DFT results

When cubic LaAu5 (F-43m) is calculated with r²SCAN+rVV10, the unit cell volume is 483.7 Å³ and the number of formula units Z is 4.
When tetragonal ZrTiMo2Si2 (P4mm) is calculated with PET-MAD-S 1.6 (machine-learned potential), the unit cell volume is 97.98 Å³, the number of formula units Z is 1 and the volume per atom is 16.33 Å³.
We ran rVV10 on cubic In4Sb3N (P-43m) and found that its unit cell volume is 246.5 Å³ and its number of atoms in the cell is 8.
When cubic WFeSi (F-43m) is calculated with r2SCAN, the unit cell volume is 167.4 Å³, the number of formula units Z is 4 and the volume per atom is 13.95 Å³.
When monoclinic molybdenum(III) fluoride (C2/m) is calculated with r²SCAN+rVV10, the unit cell volume is 206.6 Å³, the number of formula units Z is 4 and the volume per atom is 12.91 Å³.
We ran r2SCAN on orthorhombic LaV3SiBi (Amm2) and found that its unit cell volume is 742.7 Å³ and its number of formula units Z is 6.
We ran PBEsol on rhombohedral TlCu3O2 (R-3m) and found that its unit cell volume (hexagonal axes, 18 atoms) is 294.9 Å³.
We ran r2SCAN on hexagonal SrThP2 (P63/mmc) and found that its unit cell volume (8 atoms) is 221.9 Å³.